With r2SCAN with HSE06 band edges, we obtain for copper in an interstitial position (Cuᵢ) in m-HfO₂ (at the allowed chemical potentials that minimize its formation energy) (remark: further charges may be stable) a ΔEf(q = +3) with the Fermi energy at the VBM of -3.40 eV, a ΔEf(q = +2) with the Fermi energy at the VBM of -2.49 eV, a ΔEf(q = +1) with the Fermi energy at the VBM of -0.20 eV, a ΔEf(q = 0) with the Fermi energy at the VBM of 4.60 eV and a ΔEf(q = -1) with the Fermi energy at the VBM of 9.14 eV.
With r2SCAN with HSE06 band edges, we obtain for F on O's site in Y2Mo3O12 (Pba2) (site 4c at 0.18 0.37 0.64, in the growth that favours it most) a ΔEf(q = +1) with the Fermi energy at the VBM of -2.06 eV, a ΔEf(q = 0) with the Fermi energy at the VBM of 2.10 eV and a ΔEf(q = -1) with the Fermi energy at the VBM of 7.61 eV.
Calculations on praseodymium substituting for yttrium (Pr(Y)) in Al₇YN₈ (Cm, No. 8) (at the allowed chemical potentials that minimize its formation energy) with r2SCAN with HSE06 band edges (remark: further charges may be stable) yield a ΔEf(q = 0) with the Fermi energy at the VBM of 1.02 eV.
Calculations on F on O's site in TiGeO4 (Cmmm) (site 4h at 0.2 0 0.5, in the growth that favours it most) with r2SCAN with HSE06 band edges (remark: further charges may be stable) yield a ΔEf(q = +1) with the Fermi energy at the VBM of -2.40 eV.
With r2SCAN+rVV10 with HSE06 band edges, we obtain for O on S's site in Sb2AsS2 (C2/m) (site 4i at 0.4 0 0.07, in the growth that favours it most) (remark: further charges may be stable) a ΔEf(q = 0) with the Fermi energy at the VBM of 0.48 eV.
Calculations on nitrogen substituting for oxygen (N(O)) in SnO (Pmn2₁, No. 31) (at the allowed chemical potentials that minimize its formation energy) with r2SCAN+rVV10 with HSE06 band edges yield a ΔEf(q = 0) with the Fermi energy at the VBM of 2.49 eV and a ΔEf(q = -1) with the Fermi energy at the VBM of 2.71 eV.
With r2SCAN with HSE06 band edges, we obtain for germanium substituting for silicon (Ge(Si)) in Os₂Si₃ (Pbcn, No. 60) (Wyckoff position 8d at (0.13, 0.4, 0.4), chemical potential limit that minimizes the defect formation energy) a ΔEf(q = 0) with the Fermi energy at the VBM of -0.10 eV.
Calculations on carbon substituting for oxygen (C(O)) in ScAu₃O₆ (P1̄, No. 2) (2i site at (0.18, 0.14, 0.65), in equilibrium with the host's decomposition products) with r2SCAN with HSE06 band edges (remark: further charges may be stable) yield a ΔEf(q = 0) with the Fermi energy at the VBM of 7.21 eV, a ΔEf(q = -1) with the Fermi energy at the VBM of 8.79 eV and a ΔEf(q = -2) with the Fermi energy at the VBM of 10.83 eV.
Calculations on carbon substituting for arsenic (C(As)) in Na₈GeAs₄ (Fd3̄m, No. 227) (at the allowed chemical potentials that minimize its formation energy) with r2SCAN with HSE06 band edges (remark: further charges may be stable) yield a ΔEf(q = +3) with the Fermi energy at the VBM of 3.46 eV, a ΔEf(q = +2) with the Fermi energy at the VBM of 3.10 eV, a ΔEf(q = +1) with the Fermi energy at the VBM of 3.57 eV, a ΔEf(q = 0) with the Fermi energy at the VBM of 3.90 eV and a ΔEf(q = -1) with the Fermi energy at the VBM of 5.03 eV.
Calculations on carbon substituting for nitrogen (C(N)) in Al₂MgSiN₄ (I4̄2m, No. 121) (at the allowed chemical potentials that minimize its formation energy) with r2SCAN with HSE06 band edges yield a ΔEf(q = +3) with the Fermi energy at the VBM of 1.03 eV, a ΔEf(q = +2) with the Fermi energy at the VBM of 0.72 eV, a ΔEf(q = +1) with the Fermi energy at the VBM of 1.08 eV, a ΔEf(q = 0) with the Fermi energy at the VBM of 1.94 eV and a ΔEf(q = -1) with the Fermi energy at the VBM of 4.46 eV.
With r2SCAN with HSE06 band edges, we obtain for Zr on Sc's site in La2ScAlO6 (P21/c) (in the growth that favours it most) (remark: further charges may be stable) a ΔEf(q = +1) with the Fermi energy at the VBM of -3.96 eV and a ΔEf(q = -1) with the Fermi energy at the VBM of 6.94 eV.
Calculations on bromine substituting for sulfur (Br(S)) in AuAsS (Pca2₁, No. 29) (at the allowed chemical potentials that minimize its formation energy) with r2SCAN+rVV10 with HSE06 band edges yield a ΔEf(q = +1) with the Fermi energy at the VBM of 1.35 eV, a ΔEf(q = 0) with the Fermi energy at the VBM of 1.91 eV and a ΔEf(q = -1) with the Fermi energy at the VBM of 2.54 eV.